PtCu3Zn4 in No. 51, neutral V_Zn center (site 1 of 2), 32-atom host supercell, chemical potentials taken from the elemental phases by MACE-MPA-0 (machine-learned potential) => defect formation energy 1.22 eV
MnPtCu2 in No. 123, neutral Mn_Pt center, 32-atom host supercell, chemical potentials taken from the elemental phases by DFT (r2SCAN) => defect formation energy 1.53 eV
Heusler NbCo2Al in Fm-3m, neutral H interstitial, 32-atom cell, from the pure elements by DFT (r2SCAN) => defect formation energy 0.39 eV
PbSnSeTe in P2/m, neutral Te-on-Sn antisite, 32-atom cell, from the pure elements by DFT (r2SCAN) (remark: doubtful) => defect formation energy 1.26 eV
Ra2CuPoO6 in No. 225, neutral Po_Cu center, 40-atom host supercell, chemical potentials taken from the elemental phases by DFT-PBEsol => defect formation energy -2.58 eV
SrCu2GeS4 in P3221, neutral Sr interstitial, 24-atom cell, from the pure elements by DFT (r2SCAN) => defect formation energy -0.74 eV
stronadelphite (strontium fluorapatite), neutral V_Sr center, 4f position, fractional coordinates 1/3, 2/3, -0.0, strontium-rich environment by DFT (r2SCAN) => defect formation energy 11.24 eV
SnGe10Si in No. 8, neutral Si_i center, 36-atom host supercell, chemical potentials taken from the elemental phases by hybrid DFT (HSE06) (remark: doubtful: it includes the strain energy of another functional's geometry) => defect formation energy 3.77 eV
MgZnO2 in Cmmm, neutral O vacancy (site 3 of 4), 24-atom cell, from the pure elements by hybrid DFT (HSE06) (remark: doubtful: it includes the strain energy of another functional's geometry) => defect formation energy 5.07 eV
Sc3IrGa5 in No. 157, neutral V_Ga center (12-fold site), 27-atom host supercell, chemical potentials taken from the elemental phases by TM (remark: doubtful: it includes the strain energy of another functional's geometry) => defect formation energy 2.94 eV
Gd7YO12 in I212121, neutral Gd vacancy, site 4b at 0.25 0.78 0, Gd-rich by DFT (r2SCAN) => defect formation energy 13.20 eV
Sc3Zr3MnSb2 in No. 189, neutral Mn_Zr center, 27-atom host supercell, chemical potentials taken from the elemental phases by PET-OMat-S (machine-learned potential) => defect formation energy 0.95 eV